Calculated properties

Formula; Space group; Functional; Remark; Result
CaCu5-type LaCo5; -; DFT (PBEsol); -; total magnetic moment per formula unit 6.94 Bohr magnetons
Cs2LiAlF6; P-3m1; DFT (PBE); -; magnetic moment per formula unit 0.00 μB
Co2Al5; P63/mmc; r2SCAN meta-GGA; -; magnetic moment 0.00 μB/formula unit
cubic KAlO2; -; r2SCAN meta-GGA; -; magnetic moment 0.00 μB/formula unit
Eu2Zn2As3; C2/m; PBE+U; -; total magnetic moment 13.99 μB per formula unit
CaAc2ThAs4; P4/mmm; r2SCAN meta-GGA; -; net moment per formula unit 0.00 μB
Cs3NaSn4; Cmcm; DFT (PBE); -; total spin moment per formula unit 0.00 μB
KCrSe2; R-3m; WC; -; total magnetic moment per formula unit 3.0 Bohr magnetons
GdYO4; Cm; HSE06 hybrid DFT; another spin order may be lower; magnetic moment 7.00 μB per formula unit
HfCr3N4; Pm-3m; DFT (PBE); not the ground state; net magnetic moment 8.22 μB per formula unit
alpha-Cs2MoO4; Pnma; HSE06 hybrid DFT; -; total magnetic moment per formula unit 0.00 Bohr magnetons
Co2Ni4Si3; Pnma; r2SCAN meta-GGA; -; magnetic moment per formula unit 0.00 μB
rock-salt ScBi; -; r2SCAN meta-GGA; -; total spin moment per formula unit 0.00 μB
Cs2PtBi2; Cmcm; DFT (PBE); -; total magnetic moment 0.00 μB per formula unit
BaMg(BO3)F; P-6c2; HSE06 hybrid DFT; -; total spin moment per formula unit 0.00 μB
Ti2Cl3I3; Amm2; DFT (PBE); -; magnetic moment 0.00 μB/formula unit
CrAsS4; C2/m; r2SCAN meta-GGA; other calculations of this phase find no net moment; magnetic moment 2.63 μB per formula unit
RbBrCl2; P4/mmm; r2SCAN meta-GGA; -; total spin moment 0.00 μB/formula unit
half-Heusler UPtSn; -; DFT-LDA; other calculations of this phase find no net moment; magnetic moment 2.00 μB per formula unit
Rb2NiBi2; Cmcm; DFT-LDA; -; magnetic moment 0.07 μB/formula unit
TaOsB; Pmma; r2SCAN meta-GGA; -; net moment 0.00 μB/formula unit
Rb2NaPuCl6; P21/c; r²SCAN+rVV10; -; total spin moment per formula unit 5.0 μB
USbP; P4/nmm; r2SCAN meta-GGA; -; total spin moment per formula unit 0.00 μB
La4Cr2Os4O19; I222; PBE+U; -; magnetic moment 0.00 μB per formula unit